Calculated properties

compound  symmetry  case  method  result  expt.
BiNaK2F6  P21/c, no. 14  -  DFT-r2SCAN  distance to the next valence band 0.00 eV  -
Co2PbF8  I-42m, no. 121  -  r2SCAN+U  energy above hull 25 meV/atom; density 5.49 g/cm³; formation energy with spin-orbit coupling -2.208 eV/atom  -
VRhO4  Cmcm, no. 63  -  DFT-HSE06  electronic permittivity 5.68; refractive index 2.38; birefringence 0.076; reflectance below the gap 0.167; electronic polarisability 10.5 Å³ per formula unit  -
ZnPt3Hf2  P4mm, no. 99  -  DFT-r2SCAN  shear modulus 68.0 GPa; Young's modulus 182 GPa; Poisson ratio 0.34; density 16.4 g/cm³; hydrostatic bulk modulus 183 GPa; universal anisotropy index 1.1  -
TiO2(110) (P42/mnm) with an In4Sn3O12(01-1) (P-1) overlayer  -  -  r2SCAN+rVV10  work of separation 1.15 J/m²; shortest distance across 1.89 Å; interface dipole 0.06 eV  -
CuNb4S8  P63/mmc  -  DFT-r2SCAN  unscreened plasma energy of free electrons 1.80 eV; least unscreened plasma energy over polarisations 1.13 eV; lowest plasmon 21.19 eV; sunlight absorbed by an opaque piece 67 %; daylight through a 10 nm film 53 %; width of hyperbolic range 0.00 eV  -
In4Au3AgLa2  P-4m2, no. 115  -  DFT-r2SCAN  resistivity times mean free path along worst axis 20.3 ×10⁻¹⁶ Ω m²  -
SrCO3  R3m, no. 160  +2% uniaxial strain along [1-100], other dimensions held  DFT-r2SCAN  lowest optical phonon at the zone centre (negative if imaginary) 122.9 cm⁻¹; mean electronic relative permittivity 2.697; long-wavelength refractive index (mean over directions) 1.642  unstrained SrCO3 (Pnma): refractive index 1.61 (at 589 nm)
In3SiO6  R-3  -  PBEsol with the coupling to phonons  Sommerfeld coefficient γ 4.44 mJ/(mol K²)  -
RuTaSi  P-62m, no. 189  -  DFT-r2SCAN  states at the Fermi level per eV per atom of its element (Ta 5d) 1.05; states at the Fermi level per eV per atom of its element (Ru 4d) 0.80; states at the Fermi level per eV per atom of its element (Si 3p) 0.17  -
MgBa2SeO6  Fm-3m, no. 225  -  DFT-PBEsol  lowest optical phonon at the zone centre (negative if imaginary) 134.6 cm⁻¹; birefringence (extraordinary less ordinary index) 0.000  -
In2Ni2Mg3  R-3m, no. 166  -  DFT-r2SCAN  volume 17.6 Å³/atom  -
1T-HfS2  P-3m1  N on S's site, in the growth that favours it most  r2SCAN+rVV10 with HSE06 band edges  formation energy with Fermi level at valence band top (charge +1) 2.32 eV  -
Ag5Ti3Sr  I4/mmm, no. 139  -  DFT-r2SCAN  volume 20.4 Å³/atom  -
PtNi2Li3O6  C2/m, no. 12  -  r2SCAN+U  net moment 0.25 μB/atom  -
AgPt2Cr  P4/mmm, no. 123  -  DFT-HSE06  energy of formation -0.31 eV/atom  -
SnZnAg2S4  P-42c, no. 112  -  WC  mean electron mass 0.10 m_e  -
marcasite-type RuTe2  Pnnm  Br on Te's site, in the growth that favours it most  r2SCAN with HSE06 band edges  formation energy with Fermi level in mid gap 1.57 eV  -
ordered ZrSe1.5S1.5  Pm, no. 6  pair: S Se  a learned potential  cost of the cheapest exchange of two atoms by a learned potential, in cells that it relaxed and DFT didn't -0.15 eV; height of the lowest other order in the smallest cells, or in any if it lies clearly below the crystal, by a learned potential, in cells that it relaxed and DFT didn't -45 meV per atom  -
C11H13ON4Cl  P1, no. 1  -  r2SCAN+rVV10  mean Bader charge (C) 0.23 e; mean Bader charge (H) 0.13 e; mean Bader charge (O) -1.20 e; mean Bader charge (N) -0.70 e; mean Bader charge (Cl) -0.26 e  -
ordered In0.125Al0.875N  Cm, no. 8  In_i[0], 32-atom cell  DFT-r2SCAN  largest shift of a host atom 1.194 Å  -
Sn6AuNi  R-3, no. 148  -  DFT-r2SCAN  mean Bader basin volume (Ni) 15.5 Å³; mean Bader basin volume (Au) 25.7 Å³; mean Bader basin volume (Sn) 25.1 Å³  -
Ca3Si9B36C  R3m, no. 160  electrons  HSE06 with spin–orbit coupling  highest power factor over relaxation time (300 K) 5.1 ×10¹⁰ W/(m K² s); highest power factor over relaxation time (600 K) 12 ×10¹⁰ W/(m K² s); highest power factor over relaxation time (900 K) 20 ×10¹⁰ W/(m K² s)  -
ScZnRbF6  Imma, no. 74  -  r2SCAN shifted to the HSE06 gap  refractive index at long wavelengths 1.43; electronic permittivity 2.04; refractive index at 589 nm 1.44; birefringence at long wavelengths 0.020; birefringence at 589 nm 0.021; Abbe number 83  -